Crystal  Symmetry  Case  Method  Result
orthorhombic Sc3HfIr2  No. 26  -  r2SCAN  atomic volume 19.8 Å³ per atom
Ba7SrTi8O24  I4mm  electrons  HSE06 + SOC  Seebeck coefficient S at T = 600 K and doping concentration 1e+18 cm⁻³ -614 uV/K; Seebeck coefficient S at T = 600 K and doping concentration 1e+19 cm⁻³ -416 uV/K; Seebeck coefficient S at T = 600 K and doping concentration 1e+20 cm⁻³ -225 uV/K; Seebeck coefficient S at T = 600 K and doping concentration 1e+21 cm⁻³ -65 uV/K